With PBE+U, we obtain for Eu₂In₂O₅ (europium indium oxide) [Pbam] a unit cell volume of 286.6 Å³ and a number of atoms in the cell of 18.

With r2SCAN, we obtain for gupeiite (Fe₃Si) a unit cell volume of 177.9 Å³, a number of formula units Z of 4 and a volume per atom of 11.12 Å³.

Calculations on La₄PTe₃ [C2/m] with PBEsol yield a volume of the unit cell (16 atoms) of 496.3 Å³ and a volume per atom of 31.02 Å³.

With PET-MAD-S 1.6 (machine-learned potential), we obtain for Ge₃Si₇ [R3m] a unit cell volume (hexagonal axes) of 626.3 Å³ and a number of formula units Z of 3.

With SevenNet-0 (machine-learned potential), we obtain for CuGaO₂ (copper gallium oxide) [Fdd2] a unit cell volume (Z = 8) of 388.3 Å³.

With r2SCAN, we obtain for K3MnO3 [P21/c] a unit-cell volume of 501.8 Å³, a number of atoms in the cell of 28 and a volume per atom of 17.92 Å³.

Calculations on In2SbSe [P4/mmm] with WC yield a volume of the unit cell of 103.6 Å³ and a number of formula units Z of 1.

With r2SCAN, we obtain for Na₂TiO₃ (sodium titanium oxide) [P2₁/c] a volume of the unit cell of 318.2 Å³ and a number of atoms in the cell of 24.

Calculations on AgCl (silver chloride) [Pm-3m] with PBE+D3(BJ) yield a volume of the conventional unit cell (2 atoms) of 38.55 Å³.

With PET-OMAD-S (machine-learned potential), we obtain for Ru₂AlGe (ruthenium aluminum germanide) [P4/mmm] a conventional cell volume of 52.69 Å³ and a number of atoms in the cell of 4.

Calculations on NiCuAl₂ intermetallic [Imm2] with EAM (force field) (remark: doubtful: it relaxed to a cell whose proportions differ from the given one's by over 8%) yield a unit-cell volume of 112.4 Å³ and a number of formula units Z of 2.

With r2SCAN, we obtain for Engel's salt (KMgH₉C₂O₁₀) a volume of the conventional unit cell (Z = 1) of 208.4 Å³ and a volume per atom of 9.060 Å³.

With PET-OMAD-S (machine-learned potential), we obtain for CuZr₂Sb₃ (copper zirconium antimonide) [P-4m2] a cell volume (Z = 1) of 128.4 Å³.

Calculations on Zn₂Si₂P₃Sb [C2] with SevenNet-l3i5 (machine-learned potential) yield a cell volume V (16 atoms) of 340.8 Å³ and a volume per atom of 21.30 Å³.

Calculations on Mo₅B₂Sb [I4/mcm] with r2SCAN+rVV10 yield a volume of the conventional unit cell of 440.3 Å³, a number of atoms in the cell of 32 and a volume per atom of 13.76 Å³.

With PET-OMAD-S (machine-learned potential), we obtain for AuGa [P213] a unit cell volume (8 atoms) of 136.1 Å³ and a volume per atom of 17.01 Å³.